First-principles data

Crystal  Space group  Functional  Remark  Result
Pt5Cu  No. 189  DFT (PBEsol)  -  conventional cell volume (6 atoms) 87.56 Å³; volume per atom 14.59 Å³
TaNbO5  No. 107  DFT (PBE)  -  conventional cell volume (14 atoms) 266.7 Å³
CsAl2F7  No. 175  r²SCAN+rVV10  -  conventional cell volume 861.0 Å³; number of formula units Z 6
Ga5AlP4As2  No. 8  DFT (PBEsol)  -  conventional cell volume (24 atoms) 503.0 Å³
FrAsN2  No. 227  LDA+SOC  -  conventional cell volume (Z = 8) 532.2 Å³; volume per atom 16.63 Å³
Ge5C  No. 44  DFT (PBE)  -  conventional cell volume 233.5 Å³; number of formula units Z 2
Pt2AuAg3  No. 164  EAM (force field)  -  conventional cell volume 191.2 Å³; number of formula units Z 2
Hg3ZnSe2Te2  No. 38  DFT (r2SCAN)  -  conventional cell volume 490.2 Å³; number of formula units Z 2
LaAu3CdIn3  Pmm2  DFT (r2SCAN)  -  conventional cell volume 189.5 Å³; number of atoms in the cell 8; volume per atom 23.69 Å³
WPt  Pmma  HISS+SOC  -  conventional cell volume (4 atoms) 59.80 Å³
SiAs2O7  No. 176  DFT (r2SCAN)  -  conventional cell volume (Z = 2) 256.4 Å³
Pt2Pd2Cd  No. 71  r²SCAN+D3(BJ)  -  conventional cell volume (Z = 2) 155.2 Å³
LiCa4B3N6  No. 229  PET-OMat-S (machine-learned potential)  -  conventional cell volume 363.3 Å³; number of formula units Z 2
Li2BeGeTe4  No. 82  r²SCAN+rVV10  -  conventional cell volume 442.2 Å³; number of atoms in the cell 16; volume per atom 27.64 Å³
LiAlSbNbO6  No. 6  DFT (PBEsol)  -  conventional cell volume (Z = 1) 118.9 Å³
CaCu2In9  I41/amd  DFT (r2SCAN)  -  conventional cell volume 1167 Å³; number of atoms in the cell 48
TlHCl  No. 139  DFT (r2SCAN)  doubtful: two programs disagree under PBEsol  conventional cell volume (12 atoms) 351.5 Å³
Cd2HgZn2S5  No. 160  Stillinger-Weber (force field)  -  conventional cell volume (hexagonal axes) 681.5 Å³; number of atoms in the cell 30
TlP  No. 221  PBEsol+SOC  -  conventional cell volume 42.26 Å³; number of atoms in the cell 2
AgZnGaS3  No. 8  DFT (PBEsol)  -  conventional cell volume (12 atoms) 244.5 Å³; volume per atom 20.38 Å³
K2AgI4  No. 11  r²SCAN+rVV10  -  conventional cell volume 533.7 Å³; number of formula units Z 2
CsSb  No. 19  r²SCAN+rVV10  -  conventional cell volume (Z = 8) 740.2 Å³
RhCo3N  Pm-3m  DFT (r2SCAN)  -  conventional cell volume 53.42 Å³; number of formula units Z 1
MgAl2TeS6  No. 15  DFT (r2SCAN)  -  conventional cell volume (Z = 4) 864.0 Å³; volume per atom 21.60 Å³
Sc8AlInN10  R-3m  PET-OMAD-S+D3(BJ) (machine-learned potential)  -  conventional cell volume (hexagonal axes) 643.1 Å³; number of formula units Z 3
FeCrBr4  No. 13  r²SCAN+U+rVV10  -  conventional cell volume (12 atoms) 311.4 Å³
AgHg2AlSe3S  Cm  PET-OMat-S+D3(BJ) (machine-learned potential)  -  conventional cell volume (Z = 2) 413.0 Å³
Cu3SiS4  No. 121  DFT (r2SCAN)  -  conventional cell volume 279.4 Å³; number of formula units Z 2
ZrMnZn3Hg  No. 160  DFT (r2SCAN)  doubtful  conventional cell volume (hexagonal axes, 18 atoms) 301.9 Å³
wurtzite AlAs  -  DFT (r2SCAN)  -  conventional cell volume 91.36 Å³; number of formula units Z 2
Ge7Si  No. 38  DFT (r2SCAN)  -  conventional cell volume 359.5 Å³; number of formula units Z 2
TiRu2RhAl2  No. 65  optB86b-vdW  -  conventional cell volume (Z = 2) 164.2 Å³